| Formula | Space group | Functional | CIELAB lightness L* | Redness (a*) | Yellowness (b*) | Chroma C* |
|---|---|---|---|---|---|---|
| B11 TiAu | P4/nmm | DFT-r2SCAN | 80 | 0.00 | 7 | 7 |
| orthorhombic Sr6PdZn5 | Cmmm, #65 | DFT-r2SCAN | 76 | 1 | -2 | 2 |
| tetragonal Sr2RhCu3Sn4 | P-4m2, #115 | DFT-r2SCAN | 79 | 6 | 13 | 14 |
| Sr2Rh4AuSn3 | P-4m2 | DFT-r2SCAN | 78 | 1 | 4 | 4 |
| monoclinic TiAs2 | C2/m, #12 | DFT-r2SCAN | 76 | 1 | -2 | 2 |
| orthorhombic Mg6NiAu5 | Cmmm, #65 | DFT-r2SCAN | 92 | -1 | -1 | 1 |
| ZrP2Se | Pm | r²SCAN+rVV10 | 70 | -3 | 3 | 5 |
| La4Bi2PN2 | C2/m | r²SCAN+rVV10 | 62 | -2 | -5 | 5 |
| tetragonal ZrTiAl2 | P4/mmm, #123 | DFT-r2SCAN | 75 | 1 | 0.00 | 1 |
| tetragonal PdCu4Au5 | P4/mmm, #123 | DFT-r2SCAN | 84 | 1 | 10 | 10 |
| hexagonal LaZn2Ga | P63/mmc, #194 | DFT-r2SCAN | 81 | 2 | 1 | 2 |
| hexagonal Sr2AgAuAs2 | P-6m2, #187 | r²SCAN+rVV10 | 73 | -7 | -4 | 8 |
| tetragonal Ca2Cu3GaAl4 | P-4m2, #115 | DFT-r2SCAN | 81 | -1 | 7 | 7 |
| rhombohedral BaMgAgAl | R3m, #160 | DFT-r2SCAN | 74 | 13 | 5 | 14 |
| hexagonal Zr3PdPtAuZn3 | P-6, #174 | DFT-r2SCAN | 81 | 1 | 4 | 4 |
| tetragonal Rb4TlBr6 | P4/mnc, #128 | r²SCAN+rVV10 | 44 | 20 | 19 | 28 |
| CaCu2Si2 | I4/mmm | DFT-r2SCAN | 66 | 4 | -4 | 6 |
| monoclinic SnP4 | P21/c, #14 | DFT-r2SCAN | 73 | 0.00 | 2 | 2 |
| rhombohedral Y2NbRh3 | R-3m, #166 | DFT-r2SCAN | 79 | 0.00 | 2 | 2 |
| tetragonal Ru2FeSi | P4/mmm, #123 | DFT-r2SCAN | 79 | -3 | 4 | 5 |
| orthorhombic BaIn2Al | Cmcm, #63 | DFT-r2SCAN | 82 | 0.00 | -2 | 2 |
| RhPtZnGa | Pmmm | DFT-r2SCAN | 78 | 0.00 | 7 | 7 |
| tetragonal NbW4Si10 | I4/mmm, #139 | DFT-r2SCAN | 74 | 0.00 | -5 | 5 |
| tetragonal CuGeAs2 | I-42d, #122 | DFT-r2SCAN | 61 | 1 | -6 | 6 |